ZrIn₃Sc₃Se₈ (R3̄m, No. 166) | r2SCAN+rVV10 | ε_2 at 3 eV excluding the intraband (Drude) term: 13 | ε_2 at 5 eV excluding the intraband (Drude) term: 9.7
Re₃W₆Ti (R3̄m, No. 166) | r²SCAN | formation energy per atom: -0.1 eV per atom
RuFe₂Ta₃ (P4/mmm, No. 123) | r²SCAN | J_s: 0.34 T | DOS spin polarization at E_F: 60 %
Rh₂RuSc₃Si₃ (Amm2, No. 38) | r²SCAN | elastic shear modulus: 92.7 GPa | modulus of elasticity in tension: 234 GPa | Poisson's ratio (μ): 0.26 | ρ_calc: 6.22 g/cc | B: 163 GPa | Ranganathan–Ostoja-Starzewski anisotropy index: 0.30
Y₃O₃Se (R3̄, No. 148) | r²SCAN | vibrational free energy at 50 K: 50 meV per atom | vibrational free energy at 100 K: 48 meV per atom | vibrational free energy at 200 K: 36 meV per atom | vibrational free energy at 298 K: 16 meV per atom | vibrational free energy at 600 K: -87 meV per atom | vibrational free energy at 1000 K: -280 meV per atom
Rh₂Te (Pnma, No. 62) | HSE | calculated bandgap: 0.0 eV [experiment: Rh2Te (phase not stated): band gap = 0 eV (a metal, no gap)]
Al₄Sb₃Se (Pmm2, No. 25) | LDA | V/N: 22 Å³/atom
La₃SbN₂ (P2₁/m, No. 11), temperature: 300 | r²SCAN | r2SCAN-BTE phonon thermal conductivity at room temperature, maximised over all directions: 4.50 W/(m K) | isotopically pure average lattice thermal conductivity at room temperature (r2SCAN, BTE): 2.36 W/(m K) | Γ_4ph/Γ_total of heat-carrying phonons at room temperature (r2SCAN, BTE): 8.4 % | phonon mean-free-path at a normalised accumulated thermal conductivity of 0.5 at room temperature (Peierls–Boltzmann equation, r²SCAN): 7.5 nm | lattice contribution to the thermal conductivity along a at room temperature (Boltzmann transport, r2SCAN functional): 1.15 W/(m K) | b-axis κ_l at room temperature obtained by solving the BTE with the r²SCAN functional: 4.50 W/(m K)